DFT results

[r2SCAN] MgZnSi2P4 [I-4]: volume of the conventional unit cell = 317.9 Å³, number of atoms in the cell = 16